Calculated properties

At the the relaxation of a second structure type (r2SCAN+rVV10) level, half-Heusler ZrPdSn shows a calculated change of the functional's gap to the PbFCl-type form of -0.56 eV and a change of volume to the PbFCl-type form of -6.0 %.